rhombohedral CsTl2ScI6 [R3, #146] by r2SCAN+rVV10 -> absolute value of eQV_zz/h at the scandium nucleus 1.28 MHz, highest-frequency Sc NQR line 0.274 MHz
tetragonal HfZr2Fe3 [P4/mmm, #123] by r²SCAN -> absolute value of eQV_zz/h at the zirconium nucleus 3.55 MHz, highest-frequency Zr NQR line 1.07 MHz
tetragonal Sr2LaFe2O7 [I4/mmm, #139] by r2SCAN+U -> absolute value of eQV_zz/h at the lanthanum nucleus 1.37 MHz, highest-frequency La NQR line 0.293 MHz, principal EFG component Vzz at the Fe site -0.90 ×10²¹ V/m², EFG asymmetry parameter η at the Fe site 0.00
Sr2Ag6InGa [C2/m] by r²SCAN -> absolute value of eQV_zz/h at the indium nucleus 207 MHz, highest-frequency In NQR line 34.5 MHz, principal EFG component Vzz at the Ga site 6.41 ×10²¹ V/m², EFG asymmetry parameter η at the Ga site 0.25, absolute value of eQV_zz/h at the gallium nucleus 26.5 MHz, highest-frequency Ga NQR line 13.4 MHz
tetragonal Sc2MgFeC [P4/mmm, #123] by r²SCAN -> absolute value of eQV_zz/h at the magnesium nucleus 3.58 MHz, highest-frequency Mg NQR line 1.07 MHz, principal EFG component Vzz at the Fe site -8.41 ×10²¹ V/m², EFG asymmetry parameter η at the Fe site 0.00, principal EFG component Vzz at the C site -1.84 ×10²¹ V/m², EFG asymmetry parameter η at the C site 0.00
hexagonal Gd3MgAlS7 [P6_3, #173] by r²SCAN -> absolute value of eQV_zz/h at the magnesium nucleus 0.447 MHz, highest-frequency Mg NQR line 0.134 MHz, principal EFG component Vzz at the Al site -0.25 ×10²¹ V/m², EFG asymmetry parameter η at the Al site 0.00, absolute value of eQV_zz/h at the aluminum nucleus 0.880 MHz, highest-frequency Al NQR line 0.264 MHz
Y6Sc2Zn [P42/mnm] by r²SCAN -> absolute value of eQV_zz/h at the zinc nucleus 0.296 MHz, highest-frequency Zn NQR line 0.084 MHz
CoNi2Cu [R-3m] by r²SCAN -> absolute value of eQV_zz/h at the nickel nucleus 0.775 MHz, highest-frequency Ni NQR line 0.388 MHz, principal EFG component Vzz at the Cu site -0.19 ×10²¹ V/m², EFG asymmetry parameter η at the Cu site 0.00, absolute value of eQV_zz/h at the copper nucleus 1.02 MHz, highest-frequency Cu NQR line 0.511 MHz
monoclinic BaCoF5 [C2/m, #12] by r2SCAN+U -> absolute value of eQV_zz/h at the cobalt nucleus 146 MHz, highest-frequency Co NQR line 30.1 MHz
hexagonal Sc2VB6 [P6/mmm, #191] by r²SCAN -> absolute value of eQV_zz/h at the vanadium nucleus 3.25 MHz, highest-frequency V NQR line 0.697 MHz, principal EFG component Vzz at the B site -0.64 ×10²¹ V/m², EFG asymmetry parameter η at the B site 0.79, absolute value of eQV_zz/h at the boron nucleus 0.624 MHz, highest-frequency B NQR line 0.343 MHz
monoclinic ScIrGa2 [P2_1/m, #11] by r²SCAN -> absolute value of eQV_zz/h at the gallium nucleus 20.4 MHz, highest-frequency Ga NQR line 10.2 MHz
tetragonal SrPd4Ag2 [I4/mmm, #139] by r²SCAN -> absolute value of eQV_zz/h at the palladium nucleus 78.5 MHz, highest-frequency Pd NQR line 21.4 MHz, principal EFG component Vzz at the Ag site -1.05 ×10²¹ V/m², EFG asymmetry parameter η at the Ag site 0.00
orthorhombic Ti2VAl3 [Cmmm, #65] by r²SCAN -> absolute value of eQV_zz/h at the vanadium nucleus 1.77 MHz, highest-frequency V NQR line 0.352 MHz
orthorhombic VMoCoPt [Pmmm, #47] by r²SCAN -> absolute value of eQV_zz/h at the molybdenum nucleus 0.824 MHz, highest-frequency Mo NQR line 0.245 MHz, principal EFG component Vzz at the Co site 0.77 ×10²¹ V/m², absolute value of eQV_zz/h at the cobalt nucleus 7.83 MHz
tetragonal La2Rh4Sn3Ge [P-4m2, #115] by r²SCAN -> absolute value of eQV_zz/h at the germanium nucleus 28.3 MHz, highest-frequency Ge NQR line 4.71 MHz
triclinic C12H22Br2MgN10O6 [P-1, #2] by r2SCAN+rVV10 -> absolute value of eQV_zz/h at the bromine nucleus 37.5 MHz, highest-frequency Br NQR line 20.2 MHz
CsRbTeSe3 [C2/m] by r2SCAN+rVV10 -> absolute value of eQV_zz/h at the rubidium nucleus 14.8 MHz, highest-frequency Rb NQR line 7.79 MHz, principal EFG component Vzz at the Te site -34.6 ×10²¹ V/m², EFG asymmetry parameter η at the Te site 0.04
RbLiLa2O4 [Cmcm] by r²SCAN -> absolute value of eQV_zz/h at the lithium nucleus 0.140 MHz, highest-frequency Li NQR line 0.077 MHz, principal EFG component Vzz at the La site 7.46 ×10²¹ V/m², EFG asymmetry parameter η at the La site 0.25, absolute value of eQV_zz/h at the lanthanum nucleus 37.2 MHz, highest-frequency La NQR line 7.92 MHz
monoclinic LiAu2Zn2 [C2/m, #12] by r²SCAN -> absolute value of eQV_zz/h at the zinc nucleus 4.65 MHz, highest-frequency Zn NQR line 1.27 MHz
tetragonal ordered Zr0.2Ti0.8 [I4/m, #87] by r²SCAN -> absolute value of eQV_zz/h at the titanium nucleus 6.61 MHz, highest-frequency Ti NQR line 1.33 MHz
MnZrS4 [P2/m] by r2SCAN+rVV10 -> absolute value of eQV_zz/h at the zirconium nucleus 10.1 MHz, highest-frequency Zr NQR line 2.98 MHz
tetragonal ZrNi4Al8 [I4/mmm, #139] by r²SCAN -> absolute value of eQV_zz/h at the nickel nucleus 12.9 MHz, highest-frequency Ni NQR line 6.52 MHz
CaMgRhIn3 [Pmma] by r²SCAN -> absolute value of eQV_zz/h at the magnesium nucleus 16.5 MHz, highest-frequency Mg NQR line 4.94 MHz, principal EFG component Vzz at the Rh site 6.35 ×10²¹ V/m², EFG asymmetry parameter η at the Rh site 0.23
Mg2Ir5BeB2 [P4/mbm] by r²SCAN -> absolute value of eQV_zz/h at the beryllium nucleus 0.159 MHz, highest-frequency Be NQR line 0.079 MHz, principal EFG component Vzz at the B site 0.33 ×10²¹ V/m², absolute value of eQV_zz/h at the boron nucleus 0.328 MHz, highest-frequency B NQR line 0.165 MHz